Simulation summary

We ran r2SCAN+rVV10 on amorphous Si₀.₈₁La₀.₁₉O₁.₉₀₅ (remark: a learned potential made the glass) and found that its ρ is 3.14 g/cm³.
We ran r2SCAN meta-GGA on rhombohedral CdMg₂Zn₂Se₅ [R3m, rhombohedral] and found that its mass density is 4.504 g/cm³, its mean nearest-neighbour distance is 2.516 angstrom, its lattice parameter a is 4.143 angstrom, its length of lattice vector c is 51.07 angstrom and its ⟨dNN⟩ (Mg site, 4-fold coordination) is 2.555 angstrom.
When HP-Bi2O3 [P31c] is calculated with r2SCAN meta-GGA, the mass density is 9.64 g/cm³, the signed distance to the hull of all other phases (positive above) is 35 meV/atom and the cohesive energy of the solid is 3.87 eV atom⁻¹. Measurements on Bi2O3 (P21/c) find a cohesive energy of 3.61 eV per atom (heats of formation). Measurements on Bi2O3 (α (bismite), P21/c) find a density of 9.371 g/cm³ (X-ray).